Task: estimate the PET-OMAD-S (machine-learned potential) result for AlGa2P3 (I-4m2, tetragonal).
Answer: unit-cell volume 242.8 Å³ and number of atoms in the cell 12

Q: What does r2SCAN give for VNiRh2 (R-3m)?
A: The unit-cell volume (hexagonal axes, 36 atoms) is 459.4 Å³ and the volume per atom is 12.76 Å³.